According to r2SCAN, In2HfO5 [Pnma] has an isochoric molar heat capacity at 50 K of 32.0 J/(mol K), an isochoric molar heat capacity at 100 K of 74.4 J/(mol K), an isochoric molar heat capacity at 200 K of 131.2 J/(mol K), an isochoric molar heat capacity at 298 K of 159.2 J/(mol K), an isochoric molar heat capacity at 600 K of 187.2 J/(mol K) and an isochoric molar heat capacity at 1000 K of 194.4 J/(mol K).

At the r2SCAN level, Na2Pd3O4 [Immm] shows an isochoric molar heat capacity at 50 K of 26.1 J/(mol K), an isochoric molar heat capacity at 100 K of 80.1 J/(mol K), an isochoric molar heat capacity at 200 K of 148.5 J/(mol K), an isochoric molar heat capacity at 298 K of 181.8 J/(mol K), an isochoric molar heat capacity at 600 K of 211.5 J/(mol K) and an isochoric molar heat capacity at 1000 K of 219.6 J/(mol K).

At the r2SCAN level, LiLa4CuO8 [Cmmm] shows an isochoric molar heat capacity at 50 K of 60 J/(mol K), an isochoric molar heat capacity at 100 K of 146 J/(mol K), an isochoric molar heat capacity at 200 K of 244 J/(mol K), an isochoric molar heat capacity at 298 K of 288 J/(mol K), an isochoric molar heat capacity at 600 K of 330 J/(mol K) and an isochoric molar heat capacity at 1000 K of 343 J/(mol K).

According to r2SCAN+rVV10, MgTe [R3m] has an isochoric molar heat capacity at 50 K of 18.8 J/(mol K), an isochoric molar heat capacity at 100 K of 32.0 J/(mol K), an isochoric molar heat capacity at 200 K of 43.6 J/(mol K), an isochoric molar heat capacity at 298 K of 46.8 J/(mol K), an isochoric molar heat capacity at 600 K of 49.0 J/(mol K) and an isochoric molar heat capacity at 1000 K of 49.6 J/(mol K).

At the r2SCAN+U level, Rb2MnU3O11 [R-3c] shows an isochoric molar heat capacity at 50 K of 80 J/(mol K), an isochoric molar heat capacity at 100 K of 180 J/(mol K), an isochoric molar heat capacity at 200 K of 296 J/(mol K), an isochoric molar heat capacity at 298 K of 350 J/(mol K), an isochoric molar heat capacity at 600 K of 401 J/(mol K) and an isochoric molar heat capacity at 1000 K of 415 J/(mol K).

According to r2SCAN+rVV10, FeMo2O8(O2) [P-1] has an isochoric molar heat capacity at 50 K of 48 J/(mol K), an isochoric molar heat capacity at 100 K of 113 J/(mol K), an isochoric molar heat capacity at 200 K of 199 J/(mol K), an isochoric molar heat capacity at 298 K of 243 J/(mol K), an isochoric molar heat capacity at 600 K of 294 J/(mol K) and an isochoric molar heat capacity at 1000 K of 312 J/(mol K).

At the r2SCAN level, Rb2CuV2O4(PO4)2 [P21/c] shows an isochoric molar heat capacity at 50 K of 84 J/(mol K), an isochoric molar heat capacity at 100 K of 165 J/(mol K), an isochoric molar heat capacity at 200 K of 270 J/(mol K), an isochoric molar heat capacity at 298 K of 331 J/(mol K), an isochoric molar heat capacity at 600 K of 418 J/(mol K) and an isochoric molar heat capacity at 1000 K of 450 J/(mol K).

At the r2SCAN+rVV10 level, HgGa4Sb4Te [R3m] shows an isochoric molar heat capacity at 50 K of 103 J/(mol K), an isochoric molar heat capacity at 100 K of 179 J/(mol K), an isochoric molar heat capacity at 200 K of 227 J/(mol K), an isochoric molar heat capacity at 298 K of 239 J/(mol K), an isochoric molar heat capacity at 600 K of 247 J/(mol K) and an isochoric molar heat capacity at 1000 K of 248 J/(mol K).